Calculated properties

According to DFT-r2SCAN, AgLaO2 (space group R-3m, #166) has an elastic constant C44 of 7.71 GPa and a Poisson's ratio (Hill average) of 0.392.
According to PET-MAD-S 1.6 (machine-learned potential), Hg4Zn2Se5Te (space group P3m1) has an elastic constant C44 of 14.88 GPa, a Poisson's ratio (Hill average) of 0.347, a longitudinal speed of sound in a polycrystal of 3.135 km/s, a transverse speed of sound in a polycrystal of 1.519 km/s and an elastic Debye temperature of 166.8 K.